Ag$_2$GeHgS$_2$Te$_2$ (space group C2), germanium monovacancy, in the growth that favours it most by r2SCAN+rVV10 with HSE06 band edges -> formation energy in the -4 charge state with the Fermi level at the valence band maximum 5.94 eV
C$_{19}$H$_{13}$BrO$_3$S (space group P$\bar{1}$), carbon monovacancy, site 2i at 0.1 0.12 0.43, in equilibrium with the phases into which the crystal would decompose by r2SCAN+rVV10 with HSE06 band edges -> formation energy in the 0 charge state with the Fermi level at the valence band maximum 0.81 eV, formation energy in the -1 charge state with the Fermi level at the valence band maximum 4.26 eV